| Compound | Space group | Functional | Remark | Result |
|---|---|---|---|---|
| rosiaite-type CaSb2O6 | - | GGA-PBE | - | magnetic moment 0.00 μB per formula unit |
| La3MgTa5O18 | P321 | GGA-PBEsol | - | net magnetisation 0.00 μB per formula unit |
| UAg2Tl2Se4 | C2/m | PBEsol+SOC | other calculations of this phase find no net moment | magnetic moment per formula unit 1.59 μB |
| RaAg2SiS4 | I-42m | HSE | - | magnetic moment 0.00 μB/formula unit |
| LaAu3Al4 | P4/mmm | r²SCAN | - | total spin moment 0.00 μB per formula unit |
| Cd2AlSbSe2 | P3m1 | r2SCAN+rVV10 | - | magnetic moment 0.00 μB/formula unit |
| Nb3Tl | Pm-3n | GGA-PBEsol | - | total magnetic moment 0.00 μB/formula unit |
| MgMoCo | Imma | r²SCAN | - | total magnetic moment per formula unit 0.00 μB |
| KNiInF6 | Imma | PBE+U | - | magnetic moment per formula unit 0.00 μB |
| Cu4MnSe4 | I-42m | LDA | - | net moment 3.08 μB/formula unit |
| Bi8HgGe7Se20 | P3m1 | r2SCAN+rVV10 | - | magnetic moment 0.00 μB per formula unit |
| Na2TlCuO2 | I4/mmm | r2SCAN+rVV10 | - | total magnetic moment per formula unit 0.00 μB |
| Heusler Co2MnSn | - | GGA-PBEsol | - | magnetic moment per formula unit 5.02 μB |
| IrCoCuAl3 | P4mm | PBEsol+SOC | - | total spin moment per formula unit 0.33 μB |
| InMo4O6 | P4/mbm | r2SCAN+U | - | total magnetic moment per formula unit 0.00 μB |
| Sr3Ga3SbSi2O14 | P321 | HSE | - | magnetic moment 0.00 μB per formula unit |
| CaAl2ThO6 | Pmn21 | HSE | - | magnetic moment 0.00 μB/formula unit |
| MnFe2PdNi2 | Pmmm | TASK | not the ground state | net magnetic moment 11.47 μB per formula unit |
| K3Sn3Sb2As | Cmc2_1 | r2SCAN+rVV10 | - | total spin moment 0.00 μB per formula unit |
| Ti2Cr2CN3 | R-3m | GGA-PBEsol | other calculations of this phase find no net moment | total spin moment 3.07 μB/formula unit |
| HgB4N4 | P-6m2 | optB86b-vdW | - | net magnetic moment 0.00 μB per formula unit |
| Mg2MnHfO6 | R3 | r2SCAN+U | - | net magnetisation per formula unit 3.0 μB |
| LiPtGa | P6_3/mmc | r²SCAN | - | magnetic moment 0.00 μB per formula unit |
| Mg2RuZn | F-43m | r²SCAN | - | net magnetisation per formula unit 0.00 μB |
| CaCePt2 | Fm-3m | GGA-PBE | - | net moment per formula unit 0.73 μB |
| Fe2NbSb | P-4m2 | r2SCAN+rVV10 | the magnetic order is undecided | total spin moment 2.63 μB/formula unit |
| Fe7Pt9 | I4/mmm | r²SCAN | not the ground state | magnetic moment 4.44 μB per formula unit |
| VO2 | Imma | GGA-PBEsol | another spin order may be lower | net magnetisation 1.00 μB per formula unit |
| Fe7Pt | Im-3m | GGA-PBE | - | magnetic moment 19.01 μB per formula unit |
| NaMnH3 | P4/mmm | r2SCANh | - | net magnetic moment 0.00 μB/formula unit |
| Ga4GeBi2Te | I-42m | r2SCAN+rVV10 | - | net moment 0.00 μB/formula unit |
| CaAg4SnTe4 | P4mm | HSEsol | - | total magnetic moment per formula unit 0.00 μB |